When Rh3V [R-3m] is calculated with HSE12s, the unit cell volume (hexagonal axes, Z = 3) is 156.9 Å³ and the volume per atom is 13.07 Å³.
We ran PET-OMAD-S (machine-learned potential) on Ca4GeTe5 [I4] and found that its conventional cell volume (20 atoms) is 607.4 Å³.
When Ir3Zn [Pmmm] is calculated with r2SCAN+SOC, the unit-cell volume (4 atoms) is 56.18 Å³ and the volume per atom is 14.04 Å³.
When monticellite (CaMgSiO4) [Pnma] is calculated with r2SCAN+D3, the unit-cell volume (Z = 4) is 335.7 Å³ and the volume per atom is 11.99 Å³.